First-principles data

formula & symmetry & theory & result \\
\hline
orthorhombic BaSiOS₂ & P2₁2₁2₁ & r²SCAN+rVV10 & cell volume (Z = 4) 461.0 Å³ \\
KAuSb & Cmcm & PBEsol & unit cell volume (24 atoms) 750.7 Å³; volume per atom 31.28 Å³ \\
Ta2MoCd & Fm-3m & PET-OMAD-S (machine-learned potential) & unit cell volume 277.2 Å³; number of formula units Z 4 \\
LiCdPSe4 & I-4 & WC & unit cell volume (14 atoms) 369.5 Å³ \\